Computed values

Crystal  Space group  Method  Result
Ba4Nb2O9  P63/m  DFT-r2SCAN  Δa/a_0 in percent at a ΔV/V_0 of 1% 0.25; axial strain ε_c (%) at a volume strain of 1% 0.51
Aurivillius-phase Bi2W2O9  Pbcn  DFT-r2SCAN  Δa/a_0 in percent at a ΔV/V_0 of 1% 0.28; per cent change in b-axis length for a unit-cell volume change of 1 per cent 0.29; axial strain ε_c (%) at a volume strain of 1% 0.43
barium manganese arsenide  I4/mmm  DFT-r2SCAN  Δa/a_0 in percent at a ΔV/V_0 of 1% 0.31; axial strain ε_c (%) at a volume strain of 1% 0.38
K5La4Si4O16F  I-4  DFT-r2SCAN  Δa/a_0 in percent at a ΔV/V_0 of 1% 0.33; axial strain ε_c (%) at a volume strain of 1% 0.34
Li2PdF6  P42/mnm  DFT-r2SCAN  Δa/a_0 in percent at a ΔV/V_0 of 1% 0.35; axial strain ε_c (%) at a volume strain of 1% 0.31
Zr4SiN2  Cmcm  DFT-r2SCAN  Δa/a_0 in percent at a ΔV/V_0 of 1% 0.35; per cent change in b-axis length for a unit-cell volume change of 1 per cent 0.35; axial strain ε_c (%) at a volume strain of 1% 0.30
Y3ScO6  Cmc2_1  DFT-r2SCAN  Δa/a_0 in percent at a ΔV/V_0 of 1% 0.39; per cent change in b-axis length for a unit-cell volume change of 1 per cent 0.33; axial strain ε_c (%) at a volume strain of 1% 0.28
Sr6CaSn(BO3)6  R-3  DFT-r2SCAN  Δa/a_0 in percent at a ΔV/V_0 of 1% 0.43; axial strain ε_c (%) at a volume strain of 1% 0.14
BaCu4As2  R-3m  DFT-r2SCAN  Δa/a_0 in percent at a ΔV/V_0 of 1% 0.30; axial strain ε_c (%) at a volume strain of 1% 0.39
Pt2MnAl  I4/mmm  DFT-r2SCAN  Δa/a_0 in percent at a ΔV/V_0 of 1% 0.36; axial strain ε_c (%) at a volume strain of 1% 0.28
WCoP2  P6_3/mmc  DFT-r2SCAN  Δa/a_0 in percent at a ΔV/V_0 of 1% 0.36; axial strain ε_c (%) at a volume strain of 1% 0.28
Ag2HgSiTe4  I-42m  r2SCAN+rVV10  Δa/a_0 in percent at a ΔV/V_0 of 1% 0.34; axial strain ε_c (%) at a volume strain of 1% 0.32
SrSbF5  Pbcm  DFT-r2SCAN  Δa/a_0 in percent at a ΔV/V_0 of 1% 0.34; per cent change in b-axis length for a unit-cell volume change of 1 per cent 0.41; axial strain ε_c (%) at a volume strain of 1% 0.26
indium(II) sulfide  Pnnm  DFT-r2SCAN  Δa/a_0 in percent at a ΔV/V_0 of 1% 1.01; per cent change in b-axis length for a unit-cell volume change of 1 per cent -0.07; axial strain ε_c (%) at a volume strain of 1% 0.06
Ni2GeSi  Pmc21  DFT-r2SCAN  Δa/a_0 in percent at a ΔV/V_0 of 1% 0.30; per cent change in b-axis length for a unit-cell volume change of 1 per cent 0.43; axial strain ε_c (%) at a volume strain of 1% 0.26